We ran r²SCAN on YRe2B2 in Fddd and found that its magnetic moment is 0.00 μB per formula unit.

When CoGa3 in Cmcm is calculated with r²SCAN, the net moment per formula unit is 0.00 μB.

We ran HSE on BaCeGd11Cu3O24 in P1 (remark: the magnetic order is undecided) and found that its magnetic moment per formula unit is 7.00 μB.

When CaZn2F6 in Aea2 is calculated with r²SCAN, the magnetic moment per formula unit is 0.00 μB.

We ran r²SCAN on Ca2LuNbO6 in P21/c and found that its magnetic moment is 0.00 μB/formula unit.

We ran DFT-LDA on moly disulfide (MoS2) in P63/mmc and found that its net magnetic moment is 0.00 μB per formula unit.

When Na7Lu8CuS16 in Cm is calculated with HSE, the magnetic moment per formula unit is 0.00 μB.

We ran r2SCAN+U on AgNiPdF5 in Pm and found that its net moment per formula unit is 0.00 μB.

When K2MnVCl6 in Fm-3m is calculated with r2SCAN+U, the total magnetic moment per formula unit is 8.0 μB.

We ran r2SCAN+rVV10 on Rb3VCl5 in P21/m and found that its total spin moment is 0.00 μB per formula unit.

When Hf3O4 in I-4m2 is calculated with r²SCAN, the magnetic moment is 0.00 μB per formula unit.

When Li2ZnO2 in P-4m2 is calculated with HSE, the total spin moment is 0.00 μB/formula unit.

We ran r2SCAN+rVV10 on C14H16Cu2N8S4 in P-1 (remark: other calculations of this phase find no net moment) and found that its magnetic moment per formula unit is 2.00 μB.

When FePtNi4 in Cmmm is calculated with OFR2, the net magnetic moment is 6.07 μB per formula unit.

We ran r2SCAN+U on Ba8Mn4O13 in C2 and found that its magnetic moment is 0.00 μB/formula unit.

When Na2CuSbTe3 in P213 is calculated with r2SCAN+rVV10, the total spin moment per formula unit is 0.00 μB.